Compound, Space group, Case, Method, Enthalpy relative to the I4/mmm structure [meV/atom]
tetragonal MoCo2Ti, P4/mmm, at 10 GPa, PET-MAD-S 1.6 (machine-learned potential), 9.91